Simulation summary

MgCd2Hg2Te5 (Imm2) (biaxially strained by +4.5% in the (001) plane, cell otherwise fixed) was studied in HSE06, where its theoretical smallest direct gap equals 0.716 eV, its elastic strain energy equals 33.23 meV per atom and its direction-averaged in-plane stress σip (positive for tension) equals 3.142 GPa.

The O_F defect in Rb2MoO2F4 (Ama2) (Wyckoff 4b, (x, y, z) = (0.25, 0.02, 0.46)) was studied in r2SCAN with HSE06 band edges (remark: further charges may be stable), where its 300 K emission peak width (FWHM) for capture of a CBM electron by the 0 charge state equals 0.82 eV.

HfMnZn2 (R-3m) was studied in r2SCAN, where its largest local moment equals 3.65 Bohr magnetons, its μ_0M_s equals 0.00 T, its Fermi-level spin polarization magnitude equals 0.00 % and its E(lowest non-FM order) − E(FM) equals -98 meV per magnetic atom.

SrGa2P2 (R-3m) was studied in HSE06, where its theoretical band gap Eg equals 0.6 eV.

Within DD-r2SCANH, Mg3Zn2S3Se2 (R3m) (cell parameters taken from Cd3Zn2S3Se2) is found to have a theoretical smallest direct gap of 3.603 eV.

Within HSE06, Be2Si3CN4 (P-4m2) is found to have a theoretical Eg (direct) of 3.39 eV, a volumetric mass density of 3.28 g/cm³ and an energy relative to competing phases of 35 meV per atom.

TiMoSTe3 (Cm) was studied in PBEsol0, where its theoretical band gap Eg equals 0.9 eV.

Within r2SCAN, GdPd2Ag (P4/mmm) is found to have a tensile strain at maximum stress of 32 % and a σ_ideal (tension ∥ c) of 22.72 GPa.